Computed values

crystal	symmetry	theory	remark	result
IrMoO5	Pmma	DFT-PBEsol	-	volume of the unit cell 158.5 Å³; number of formula units Z 2
KAgF2	R-3m	DFT (LDA)	-	volume of the unit cell (hexagonal axes) 218.4 Å³; number of atoms in the cell 12
NaLi5Au3Sn3	P3m1	r2SCAN+rVV10	-	volume of the unit cell (Z = 2) 421.9 Å³
BaSr3ZnCd	Amm2	PET-MAD-S 1.6 (machine-learned potential)	-	volume of the unit cell 487.0 Å³; number of formula units Z 2
ScHf3N4	Pm-3m	DFT-HSE06	-	volume of the unit cell 91.60 Å³; number of atoms in the cell 8
Co2HfSi2	Fmmm	BLYP	-	volume of the unit cell 277.8 Å³; number of formula units Z 4
NaLi3Nb4O12	Im-3m	r2SCAN+rVV10	-	volume of the unit cell 485.1 Å³; number of formula units Z 2; volume per atom 12.13 Å³
Th2NBiS	I-4m2	LAK	-	volume of the unit cell 266.2 Å³; number of atoms in the cell 10; volume per atom 26.62 Å³
Ba2ZnBi2	Cmc2_1	r2SCAN+rVV10	-	volume of the unit cell 754.4 Å³; number of atoms in the cell 20; volume per atom 37.72 Å³
CsCl-type caesium iodide	-	DFT (LDA)	-	volume of the unit cell (Z = 1) 84.87 Å³
Na4CuBr5	R3m	DFT-HSE06	-	volume of the unit cell (hexagonal axes) 976.1 Å³; number of formula units Z 3
RuPt2Zn	I-4m2	DFT-PBEsol	-	volume of the unit cell (Z = 2) 113.1 Å³
BeZn3Te4	P-43m	PBEsol+U+D3(BJ)-ATM	-	volume of the unit cell 205.4 Å³; number of formula units Z 1
BaPdRhO6	P312	DFT-r2SCAN	-	volume of the unit cell 135.0 Å³; number of formula units Z 1
Ge2CO6	C2	PET-MAD-S 1.6 (machine-learned potential)	-	volume of the unit cell 200.3 Å³; number of atoms in the cell 18
AlVO3	R3c	r2SCAN+rVV10	-	volume of the unit cell (hexagonal axes) 277.2 Å³; number of formula units Z 6; volume per atom 9.240 Å³
InGa2Al3N6	P3m1	DFT-PBEsol	-	volume of the unit cell (Z = 1) 138.6 Å³
double perovskite Ba2DySbO6	-	DFT-r2SCAN	-	volume of the unit cell 600.8 Å³; number of atoms in the cell 40
TaW3S8	Pmm2	r2SCAN+D3(BJ)	-	volume of the unit cell 219.1 Å³; number of atoms in the cell 12
V2Mn2C3	R-3m	DFT-r2SCAN	-	volume of the unit cell (hexagonal axes, Z = 3) 200.1 Å³
NaCuSe	P4/nmm	PBE+D3(BJ)+U	-	volume of the unit cell 108.4 Å³; number of formula units Z 2
Pb2FeNbO6	P4/mmm	PET-OMat-S (machine-learned potential)	not the ground state	volume of the unit cell 133.2 Å³; number of formula units Z 1
Cs2AgSb	Cmcm	DFT-r2SCAN	-	volume of the unit cell (16 atoms) 680.2 Å³
In2AlPAs2	Cm	PET-OMAD-S (machine-learned potential)	-	volume of the unit cell (Z = 2) 304.3 Å³; volume per atom 25.36 Å³
Hf2CrN3	Immm	DFT-r2SCAN	-	volume of the unit cell (12 atoms) 131.1 Å³
fcc titanium	-	DFT (LDA)	-	volume of the unit cell (4 atoms) 63.91 Å³
Mo3ReS6Se2	P-6m2	PBE+D3(BJ)	-	volume of the unit cell 214.4 Å³; number of formula units Z 1
SrFe4Si2P2	P4/mmm	DFT-r2SCAN	-	volume of the unit cell 935.5 Å³; number of formula units Z 7
Co3Zn2Sn	P-3m1	PET-OMat-S (machine-learned potential)	-	volume of the unit cell 77.88 Å³; number of formula units Z 1; volume per atom 12.98 Å³
chalcopyrite zinc germanium diarsenide	-	DFT-PBEsol	-	volume of the unit cell 358.9 Å³; number of atoms in the cell 16
PtCoSi4	R-3m	DFT-PBE	-	volume of the unit cell (hexagonal axes, 18 atoms) 262.6 Å³; volume per atom 14.59 Å³
Al4HfZr2C6	R-3m	DFT-PBEsol	-	volume of the unit cell (hexagonal axes) 465.2 Å³; number of atoms in the cell 39